Computed values

Calculations on InGaP₂O₈ (space group C2, monoclinic) with DFT-r2SCAN yield an electron effective mass of 0.60 m0.
With rVV10, we obtain for PtNiO4 (space group C2/m) (remark: doubtful: the gap is so narrow that the bands may be inverted) an electron effective mass of 0.96 m0.